First-principles data

Formula, Symmetry, Theory, Result
matlockite (PbClF), P4/nmm, optB86b-vdW, unit cell volume (6 atoms) 121.9 Å³
Sr3CaH8, #139, DFT (PBEsol), cell volume V 368.3 Å³; number of formula units Z 2
WSnS2Se2, #164, vdW-DF2, unit cell volume 147.9 Å³; number of atoms in the cell 6
C4H3BrN2, #14, PET-OMat-S+D3(BJ) (machine-learned potential), cell volume V 492.7 Å³; number of formula units Z 4
BaAg4TeSe2, #166, r²SCAN+rVV10, unit cell volume (hexagonal axes) 613.7 Å³; number of atoms in the cell 24
Cu3SbI6, #157, r²SCAN+rVV10, conventional cell volume (Z = 1) 325.3 Å³; volume per atom 32.53 Å³
La8Co2Ni, #8, DFT (r2SCAN), cell volume (Z = 2) 658.2 Å³
ordered Cd0.5Zn0.5, #221, DFT (PBEsol), unit cell volume 35.86 Å³; number of atoms in the cell 2
Pd3PtZn2, #123, HSEsol, unit cell volume (6 atoms) 83.57 Å³
LiCa5Zn5Sn, #44, hybrid DFT (HSE06), volume of the conventional unit cell (24 atoms) 582.8 Å³; volume per atom 24.28 Å³
Sc4Rh2CuAu, #166, DFT (r2SCAN), "cell volume V (hexagonal axes, Z = 3) 417.1 Å³"
RuCuAl2, #65, DFT (LDA), unit-cell volume 367.6 Å³; number of formula units Z 6
Ni3Ag3Al2, #25, EAM (force field), unit-cell volume 121.0 Å³; number of formula units Z 1
MoReSe4, #187, PBE+D3(BJ), unit cell volume (6 atoms) 115.8 Å³
ordered Sc0.75Al0.25N, #166, DFT (PBE), "unit cell volume (hexagonal axes, 24 atoms) 257.6 Å³"
MgZnSSe, #123, hybrid DFT (HSE06), unit cell volume 73.36 Å³; number of formula units Z 1